Computed values

r2SCAN+SOC gives holes in Ba2TeO5 (C2/c) (remark: The holes are so heavy that they may hop rather than move in bands, which the calculation assumes) a 600 K Seebeck coefficient when doped to 1e+18 carriers per cubic centimeter of 829 uV/K, a 600 K Seebeck coefficient when doped to 1e+19 carriers per cubic centimeter of 630 uV/K, a 600 K Seebeck coefficient when doped to 1e+20 carriers per cubic centimeter of 432 uV/K and a 600 K Seebeck coefficient when doped to 1e+21 carriers per cubic centimeter of 238 uV/K. HSE06+SOC predicts that electron carriers in silver zirconium phosphate (R-3c) (remark: The electrons are so heavy that they may hop rather than move in bands, which the calculation assumes) has a 600 K Seebeck coefficient when doped to 1e+18 carriers per cubic centimeter of -783 uV/K, a 600 K Seebeck coefficient when doped to 1e+19 carriers per cubic centimeter of -585 uV/K, a 600 K Seebeck coefficient when doped to 1e+20 carriers per cubic centimeter of -387 uV/K and a 600 K Seebeck coefficient when doped to 1e+21 carriers per cubic centimeter of -190 uV/K. HSE06+SOC predicts that electron carriers in Al2SnO5 (Cmcm) has a 600 K Seebeck coefficient when doped to 1e+18 carriers per cubic centimeter of -467 uV/K, a 600 K Seebeck coefficient when doped to 1e+19 carriers per cubic centimeter of -273 uV/K and a 600 K Seebeck coefficient when doped to 1e+20 carriers per cubic centimeter of -106 uV/K. r2SCAN+SOC gives mobile holes (h⁺) in MgS2 (Pa-3) a 600 K Seebeck coefficient when doped to 1e+18 carriers per cubic centimeter of 727 uV/K, a 600 K Seebeck coefficient when doped to 1e+19 carriers per cubic centimeter of 529 uV/K, a 600 K Seebeck coefficient when doped to 1e+20 carriers per cubic centimeter of 331 uV/K and a 600 K Seebeck coefficient when doped to 1e+21 carriers per cubic centimeter of 142 uV/K. HSE06+SOC gives mobile holes (h⁺) in ordered Cd0.2Zn0.8Te (P3m1) a 600 K Seebeck coefficient when doped to 1e+18 carriers per cubic centimeter of 425 uV/K, a 600 K Seebeck coefficient when doped to 1e+19 carriers per cubic centimeter of 234 uV/K and a 600 K Seebeck coefficient when doped to 1e+20 carriers per cubic centimeter of 104 uV/K. HSE06+SOC gives electron carriers in LaPdSbO6 (P-31c) a 600 K Seebeck coefficient when doped to 1e+18 carriers per cubic centimeter of -776 uV/K, a 600 K Seebeck coefficient when doped to 1e+19 carriers per cubic centimeter of -578 uV/K, a 600 K Seebeck coefficient when doped to 1e+20 carriers per cubic centimeter of -379 uV/K and a 600 K Seebeck coefficient when doped to 1e+21 carriers per cubic centimeter of -180 uV/K. r2SCAN+SOC gives mobile holes (h⁺) in lanthanum yttriate (Ibca) (remark: The holes are so heavy that they may hop rather than move in bands, which the calculation assumes) a 600 K Seebeck coefficient when doped to 1e+18 carriers per cubic centimeter of 800 uV/K, a 600 K Seebeck coefficient when doped to 1e+19 carriers per cubic centimeter of 602 uV/K, a 600 K Seebeck coefficient when doped to 1e+20 carriers per cubic centimeter of 404 uV/K and a 600 K Seebeck coefficient when doped to 1e+21 carriers per cubic centimeter of 210 uV/K. r2SCAN+SOC gives electron carriers in zinc orthogermanate (P4_122) a 600 K Seebeck coefficient when doped to 1e+18 carriers per cubic centimeter of -413 uV/K, a 600 K Seebeck coefficient when doped to 1e+19 carriers per cubic centimeter of -222 uV/K and a 600 K Seebeck coefficient when doped to 1e+20 carriers per cubic centimeter of -75 uV/K. r2SCAN+SOC predicts that electron carriers in LaY2In3Te6 (C2/m) (remark: The undoped crystal's own electrons and holes change the coefficient by 10 μV/K or more up to 10¹⁸ per cm³ at 300 K, up to 10²⁰ at 600 K and up to 10²⁰ at 900 K, and the second set's often at heavier doping and lower temperature too. Those values, of which some even have their sign reversed, hang on the gap, and on giving electrons and holes the same relaxation time. r2SCAN usually makes a gap too narrow. HSE06 gives these bands a gap of 0.28 eV) has a 600 K Seebeck coefficient when doped to 1e+18 carriers per cubic centimeter of 47 uV/K, a 600 K Seebeck coefficient when doped to 1e+19 carriers per cubic centimeter of -114 uV/K, a 600 K Seebeck coefficient when doped to 1e+20 carriers per cubic centimeter of -269 uV/K and a 600 K Seebeck coefficient when doped to 1e+21 carriers per cubic centimeter of -101 uV/K. r2SCAN+SOC predicts that electrons in AgAlGe2O6 (C2/c) has a 600 K Seebeck coefficient when doped to 1e+18 carriers per cubic centimeter of -470 uV/K, a 600 K Seebeck coefficient when doped to 1e+19 carriers per cubic centimeter of -275 uV/K and a 600 K Seebeck coefficient when doped to 1e+20 carriers per cubic centimeter of -108 uV/K. r2SCAN+SOC gives electron carriers in CsNdO2 (P6_3/mmc) a 600 K Seebeck coefficient when doped to 1e+18 carriers per cubic centimeter of -611 uV/K, a 600 K Seebeck coefficient when doped to 1e+19 carriers per cubic centimeter of -414 uV/K, a 600 K Seebeck coefficient when doped to 1e+20 carriers per cubic centimeter of -223 uV/K and a 600 K Seebeck coefficient when doped to 1e+21 carriers per cubic centimeter of -70 uV/K. HSE06+SOC predicts that mobile holes (h⁺) in ZnPSeS2 (C2/m) has a 600 K Seebeck coefficient when doped to 1e+18 carriers per cubic centimeter of 657 uV/K, a 600 K Seebeck coefficient when doped to 1e+19 carriers per cubic centimeter of 459 uV/K, a 600 K Seebeck coefficient when doped to 1e+20 carriers per cubic centimeter of 265 uV/K and a 600 K Seebeck coefficient when doped to 1e+21 carriers per cubic centimeter of 94 uV/K. HSE06+SOC gives mobile holes (h⁺) in ordered Sr0.5Ca0.5CO3 (Pmc2_1) a 600 K Seebeck coefficient when doped to 1e+18 carriers per cubic centimeter of 797 uV/K, a 600 K Seebeck coefficient when doped to 1e+19 carriers per cubic centimeter of 598 uV/K, a 600 K Seebeck coefficient when doped to 1e+20 carriers per cubic centimeter of 400 uV/K and a 600 K Seebeck coefficient when doped to 1e+21 carriers per cubic centimeter of 202 uV/K. HSE06+SOC gives electrons in Li2SnF6 (P42/mnm) a 600 K Seebeck coefficient when doped to 1e+18 carriers per cubic centimeter of -551 uV/K, a 600 K Seebeck coefficient when doped to 1e+19 carriers per cubic centimeter of -354 uV/K, a 600 K Seebeck coefficient when doped to 1e+20 carriers per cubic centimeter of -169 uV/K and a 600 K Seebeck coefficient when doped to 1e+21 carriers per cubic centimeter of -44 uV/K. r2SCAN+SOC predicts that electron carriers in TbRhSi3 (I4mm) (remark: The undoped crystal's own electrons and holes change the coefficient by 10 μV/K or more up to 10²¹ per cm³ at 300 K, up to 10²¹ at 600 K and up to 10²¹ at 900 K, and the second set's often at heavier doping and lower temperature too. Those values, of which some even have their sign reversed, hang on the overlap, and on giving electrons and holes the same relaxation time. In the DFT code and without spin-orbit coupling, HSE06 gives these bands no gap) has a 600 K Seebeck coefficient when doped to 1e+18 carriers per cubic centimeter of 5 uV/K, a 600 K Seebeck coefficient when doped to 1e+19 carriers per cubic centimeter of 5 uV/K, a 600 K Seebeck coefficient when doped to 1e+20 carriers per cubic centimeter of 5 uV/K and a 600 K Seebeck coefficient when doped to 1e+21 carriers per cubic centimeter of 4 uV/K. r2SCAN+SOC predicts that mobile holes (h⁺) in Ag2SnTe2S (Cmc2_1) (remark: The undoped crystal's own electrons and holes change the coefficient by 10 μV/K or more up to 10¹⁹ per cm³ at 300 K, up to 10²⁰ at 600 K and up to 10²⁰ at 900 K, and the second set's often at heavier doping and lower temperature too. Those values, of which some even have their sign reversed, hang on the gap, and on giving electrons and holes the same relaxation time. r2SCAN usually makes a gap too narrow. HSE06 gives these bands a gap of 0.52 eV) has a 600 K Seebeck coefficient when doped to 1e+18 carriers per cubic centimeter of -105 uV/K, a 600 K Seebeck coefficient when doped to 1e+19 carriers per cubic centimeter of 29 uV/K, a 600 K Seebeck coefficient when doped to 1e+20 carriers per cubic centimeter of 248 uV/K and a 600 K Seebeck coefficient when doped to 1e+21 carriers per cubic centimeter of 83 uV/K. HSE06+SOC gives electron carriers in MgCd2Se3 (Imm2) a 600 K Seebeck coefficient when doped to 1e+18 carriers per cubic centimeter of -346 uV/K, a 600 K Seebeck coefficient when doped to 1e+19 carriers per cubic centimeter of -164 uV/K and a 600 K Seebeck coefficient when doped to 1e+20 carriers per cubic centimeter of -50 uV/K. HSE06+SOC predicts that mobile holes (h⁺) in Al4SiC4 (P6_3mc) has a 600 K Seebeck coefficient when doped to 1e+18 carriers per cubic centimeter of 736 uV/K, a 600 K Seebeck coefficient when doped to 1e+19 carriers per cubic centimeter of 538 uV/K, a 600 K Seebeck coefficient when doped to 1e+20 carriers per cubic centimeter of 339 uV/K and a 600 K Seebeck coefficient when doped to 1e+21 carriers per cubic centimeter of 136 uV/K. HSE06+SOC gives electrons in TlSe-type InGaTe2 (I4/mcm) a 600 K Seebeck coefficient when doped to 1e+18 carriers per cubic centimeter of 21 uV/K, a 600 K Seebeck coefficient when doped to 1e+19 carriers per cubic centimeter of -15 uV/K, a 600 K Seebeck coefficient when doped to 1e+20 carriers per cubic centimeter of -144 uV/K and a 600 K Seebeck coefficient when doped to 1e+21 carriers per cubic centimeter of -43 uV/K. HSE06+SOC gives electron carriers in Ba3Ir2H12 (P-3m1) a 600 K Seebeck coefficient when doped to 1e+18 carriers per cubic centimeter of -715 uV/K, a 600 K Seebeck coefficient when doped to 1e+19 carriers per cubic centimeter of -517 uV/K, a 600 K Seebeck coefficient when doped to 1e+20 carriers per cubic centimeter of -321 uV/K and a 600 K Seebeck coefficient when doped to 1e+21 carriers per cubic centimeter of -132 uV/K. r2SCAN+SOC predicts that holes in Ba(PF6)2 (P-4m2) (remark: The holes are so heavy that they may hop rather than move in bands, which the calculation assumes) has a 600 K Seebeck coefficient when doped to 1e+18 carriers per cubic centimeter of 855 uV/K, a 600 K Seebeck coefficient when doped to 1e+19 carriers per cubic centimeter of 657 uV/K, a 600 K Seebeck coefficient when doped to 1e+20 carriers per cubic centimeter of 458 uV/K and a 600 K Seebeck coefficient when doped to 1e+21 carriers per cubic centimeter of 258 uV/K. HSE06+SOC gives mobile holes (h⁺) in CdIn4Sb4Se (R3m) a 600 K Seebeck coefficient when doped to 1e+19 carriers per cubic centimeter of 170 uV/K and a 600 K Seebeck coefficient when doped to 1e+20 carriers per cubic centimeter of 80 uV/K. HSE06+SOC predicts that holes in CsAlO2 (Fd-3m) has a 600 K Seebeck coefficient when doped to 1e+18 carriers per cubic centimeter of 807 uV/K, a 600 K Seebeck coefficient when doped to 1e+19 carriers per cubic centimeter of 608 uV/K, a 600 K Seebeck coefficient when doped to 1e+20 carriers per cubic centimeter of 410 uV/K and a 600 K Seebeck coefficient when doped to 1e+21 carriers per cubic centimeter of 211 uV/K. r2SCAN+SOC predicts that holes in BaSr2GaO4F (I4/mcm) has a 600 K Seebeck coefficient when doped to 1e+18 carriers per cubic centimeter of 784 uV/K, a 600 K Seebeck coefficient when doped to 1e+19 carriers per cubic centimeter of 586 uV/K, a 600 K Seebeck coefficient when doped to 1e+20 carriers per cubic centimeter of 388 uV/K and a 600 K Seebeck coefficient when doped to 1e+21 carriers per cubic centimeter of 192 uV/K. HSE06+SOC gives mobile holes (h⁺) in ordered AgGaTe0.5Se1.5 (C2) a 600 K Seebeck coefficient when doped to 1e+18 carriers per cubic centimeter of 554 uV/K, a 600 K Seebeck coefficient when doped to 1e+19 carriers per cubic centimeter of 361 uV/K, a 600 K Seebeck coefficient when doped to 1e+20 carriers per cubic centimeter of 198 uV/K and a 600 K Seebeck coefficient when doped to 1e+21 carriers per cubic centimeter of 89 uV/K. HSE06+SOC predicts that mobile holes (h⁺) in Hg2ZnS3 (P3m1) has a 600 K Seebeck coefficient when doped to 1e+18 carriers per cubic centimeter of 634 uV/K, a 600 K Seebeck coefficient when doped to 1e+19 carriers per cubic centimeter of 436 uV/K, a 600 K Seebeck coefficient when doped to 1e+20 carriers per cubic centimeter of 242 uV/K and a 600 K Seebeck coefficient when doped to 1e+21 carriers per cubic centimeter of 78 uV/K. r2SCAN+SOC predicts that electron carriers in Sr2LaNbO6 (P2_1/c) has a 600 K Seebeck coefficient when doped to 1e+18 carriers per cubic centimeter of -674 uV/K, a 600 K Seebeck coefficient when doped to 1e+19 carriers per cubic centimeter of -477 uV/K, a 600 K Seebeck coefficient when doped to 1e+20 carriers per cubic centimeter of -293 uV/K and a 600 K Seebeck coefficient when doped to 1e+21 carriers per cubic centimeter of -147 uV/K. r2SCAN+SOC gives mobile holes (h⁺) in Ca11Al14O32 (C2) (remark: The holes are so heavy that they may hop rather than move in bands, which the calculation assumes) a 600 K Seebeck coefficient when doped to 1e+18 carriers per cubic centimeter of 745 uV/K, a 600 K Seebeck coefficient when doped to 1e+19 carriers per cubic centimeter of 547 uV/K, a 600 K Seebeck coefficient when doped to 1e+20 carriers per cubic centimeter of 348 uV/K and a 600 K Seebeck coefficient when doped to 1e+21 carriers per cubic centimeter of 141 uV/K. HSE06+SOC predicts that electron carriers in ordered BeGeAs1.5P0.5 (C2) has a 600 K Seebeck coefficient when doped to 1e+18 carriers per cubic centimeter of -533 uV/K, a 600 K Seebeck coefficient when doped to 1e+19 carriers per cubic centimeter of -339 uV/K, a 600 K Seebeck coefficient when doped to 1e+20 carriers per cubic centimeter of -168 uV/K and a 600 K Seebeck coefficient when doped to 1e+21 carriers per cubic centimeter of -79 uV/K. r2SCAN+SOC gives mobile holes (h⁺) in Mg2Nb2O7 (P-1) a 600 K Seebeck coefficient when doped to 1e+18 carriers per cubic centimeter of 776 uV/K, a 600 K Seebeck coefficient when doped to 1e+19 carriers per cubic centimeter of 577 uV/K, a 600 K Seebeck coefficient when doped to 1e+20 carriers per cubic centimeter of 380 uV/K and a 600 K Seebeck coefficient when doped to 1e+21 carriers per cubic centimeter of 189 uV/K. HSE06+SOC gives electron carriers in KNaSe (Pnma) a 600 K Seebeck coefficient when doped to 1e+18 carriers per cubic centimeter of -408 uV/K, a 600 K Seebeck coefficient when doped to 1e+19 carriers per cubic centimeter of -218 uV/K and a 600 K Seebeck coefficient when doped to 1e+20 carriers per cubic centimeter of -73 uV/K. HSE06+SOC predicts that electron carriers in dipotassium pentafluoroaluminate (P4/mmm) has a 600 K Seebeck coefficient when doped to 1e+18 carriers per cubic centimeter of -527 uV/K, a 600 K Seebeck coefficient when doped to 1e+19 carriers per cubic centimeter of -330 uV/K and a 600 K Seebeck coefficient when doped to 1e+20 carriers per cubic centimeter of -149 uV/K.